Calculated properties

At the r2SCAN level, ZrTaV2Ge2 (P4mm) shows a ρ × λ parallel to the c axis of 37.02 10⁻¹⁶ Ω m².

At the r2SCAN level, orthorhombic Ni$_4$Zr$_2$ScGe$_2$Si$_2$ (Immm) shows an interband ε$_2$ at 0.5 eV of 33, an interband ε$_2$ at 0.75 eV of 26, an interband ε$_2$ at 1 eV of 21, an interband ε$_2$ at 1.25 eV of 23, an interband ε$_2$ at 1.5 eV of 23 and an interband ε$_2$ at 2 eV of 19.

According to r2SCAN, Sc4ZrN4 (I4/m) has an electric field gradient V$_{zz}$ at Sc of 1.25 ×10²¹ V/m², a (V$_{xx}$ − V$_{yy}$)/V$_{zz}$ at the Sc site of 0.71, an abs(C$_Q$) for Sc of 6.63 MHz, a maximum scandium nuclear quadrupole resonance (NQR) frequency of 1.35 MHz, an electric field gradient V$_{zz}$ at Zr of 19.1 ×10²¹ V/m² and a (V$_{xx}$ − V$_{yy}$)/V$_{zz}$ at the Zr site of 0.00.

According to r²SCAN+SOC, mobile holes (h⁺) in cubic Ta$_2$Lu$_2$O$_7$ (Fd-3m) (remark: The undoped crystal's own electrons and holes change the coefficient by 10 μV/K or more up to 10²⁰ per cm³ at 300 K, up to 10²¹ at 600 K and up to 10²¹ at 900 K, and the second set's often at heavier doping and lower temperature too. Those values hang on the overlap, and on giving electrons and holes the same relaxation time. r2SCAN can close a real gap. HSE06 gives these bands no gap) has a maximum PF/τ at room temperature of 1.1 ×10¹⁰ W/(m K² s), a maximum PF/τ at 600 K of 3.0 ×10¹⁰ W/(m K² s) and a maximum PF/τ at 900 K of 4.3 ×10¹⁰ W/(m K² s).

According to HSE06+SOC, the Ge/AlAsP (P content 43.75%) heterojunction, pseudomorphic on GaAs(110) has a valence band offset ΔE$_v$ (positive if lower in AlAs$_{0.5625}$P$_{0.4375}$) of 1.40 eV, a calculated band gap E$_g$ of Ge of 0.711 eV and a calculated band gap E$_g$ of AlAs$_{0.5625}$P$_{0.4375}$ of 1.99 eV.

At the r2SCAN level, Y6Mg5Ga (Cmmm) shows a hyperbolic bandwidth of 0.00 eV and an interband ε$_2$ averaged over 800–2500 nm of 22.

According to r2SCAN, orthorhombic FeB (Cmcm) has a heat of formation of -0.27 eV atom⁻¹. When FeB (Pnma) is measured, the formation enthalpy is -71.1 kJ/mol (298 K).

According to r2SCAN, a neutral K-on-Rb antisite in RbKMg2Bi2 (P4mm) (24-atom cell) has a mean radial displacement of the defect's first coordination shell (positive outward) of -0.008 angstrom and a greatest distance moved by any host atom of 0.017 angstrom.